Calculated properties

nickel indium selenide Ni3In2Se2 in R-3m, No. 166, +1% (0001) biaxial strain / PBEsol+DMFT / Sommerfeld coefficient 10.150 mJ/(mol K²)
Sc3NiZn2 in P-3m1, at 12 GPa / PBEsol+DMFT / Sommerfeld coefficient 9.186 mJ/(mol K²)
Hf6Co7Al16 intermetallic in Fm-3m, No. 225 / r2SCAN / S_vib at 50 K 52 J/(mol K) / S_vib at 100 K 197 J/(mol K) / S_vib at 200 K 508 J/(mol K) / S_vib at 298 K 748 J/(mol K) / S_vib at 600 K 1221 J/(mol K) / S_vib at 1000 K 1583 J/(mol K)
Sc3CoRh2Pt6 intermetallic in C2/m, No. 12 / PBEsol+DMFT / Sommerfeld coefficient 53.60 mJ/(mol K²)
hcp Ni in P63/mmc, No. 194, sheared by +2.25% between the [0001] and [1-100] axes / PBEsol+DMFT / Sommerfeld coefficient 28.07 mJ/(mol K²) [measured: unstrained Ni (Fm-3m): Sommerfeld coefficient 7.28 mJ/(mol K²) (low temperature)]
Ag6Cu3F14 in P1 / r2SCAN+U / distance to the convex hull 47 meV per atom / D(EF) 0.30 per eV per atom / bare electronic specific heat coefficient γ 16.3 mJ/(mol K²) / ρ 5.86 g/cm3
Mg3RhSn3 in P63/mmc / r2SCAN / distance to the convex hull 105 meV per atom / cohesion energy 3.14 eV atom⁻¹ / D(EF) 0.26 per eV per atom / bare electronic specific heat coefficient γ 4.34 mJ/(mol K²) / ρ 5.91 g/cm3 / formation energy with SOC -0.233 eV atom⁻¹
VRhNiZn intermetallic in P4mm, No. 99, (1 1 0) facet, t_film = 5.7 Å / PBEsol+DMFT / Sommerfeld coefficient 10.840 mJ/(mol K²)
BaPd5Ge2 in Immm / r2SCAN / distance to the convex hull 21 meV per atom / cohesion energy 4.39 eV atom⁻¹ / D(EF) 0.47 per eV per atom / bare electronic specific heat coefficient γ 8.88 mJ/(mol K²) / ρ 9.07 g/cm3
BaNiPdGa intermetallic in P2/m, No. 10, 1:1 superlattice / PBEsol+DMFT / Sommerfeld coefficient 4.980 mJ/(mol K²)
lithium ytterbium antimonide LiYbSb in Pnma, No. 62 / r2SCAN / distance to the convex hull 0.0 meV per atom / cohesion energy 3.10 eV atom⁻¹ / D(EF) 0.26 per eV per atom / bare electronic specific heat coefficient γ 1.86 mJ/(mol K²) / ρ 7.06 g/cm3 / formation energy with SOC -1.037 eV atom⁻¹
barium tin arsenide BaSnAs in P4/nmm, No. 129 / r2SCAN+rVV10 / distance to the convex hull 47 meV per atom / cohesion energy 3.82 eV atom⁻¹ / D(EF) 0.37 per eV per atom / bare electronic specific heat coefficient γ 2.58 mJ/(mol K²) / ρ 5.43 g/cm3 / formation energy with SOC -0.901 eV atom⁻¹